{"compound": "FeNi5Pt2", "space_group": "Pbam", "method": "DFT-r2SCAN", "shortest Fe–Ni bond length [angstrom]": 2.55, "Ni–Ni nearest-neighbor distance [angstrom]": 2.55, "shortest Ni–Pt bond length [angstrom]": 2.56}
{"compound": "Er2HfNa2S6", "space_group": "C2/m", "method": "DFT-r2SCAN", "shortest Hf–S bond length [angstrom]": 2.56, "shortest Er–S bond length [angstrom]": 2.69, "shortest Na–S bond length [angstrom]": 2.88}
{"compound": "Ho5In4Pd2", "space_group": "Pbam", "method": "DFT-r2SCAN", "shortest Ho–Pd bond length [angstrom]": 2.81, "shortest Pd–In bond length [angstrom]": 2.92, "shortest Ho–In bond length [angstrom]": 3.19}
{"compound": "Pt2Zr", "space_group": "I4/mmm", "method": "DFT-r2SCAN", "Pt–Pt nearest-neighbor distance [angstrom]": 2.79, "shortest Zr–Pt bond length [angstrom]": 2.83}